Computed values

At the PBEsol level, Sc3Si6N11 (P4bm) shows a unit cell volume (Z = 2) of 452.4 Å³.

According to MS-B86bl, VAl (P21/m) has a volume of the conventional unit cell of 57.18 Å³ and a number of formula units Z of 2.